Simulation summary

At the r2SCAN level, Ag<sub>2</sub>Pd<sub>2</sub>O<sub>7</sub> [Imma] shows a volume of 11.3 Å³ per atom.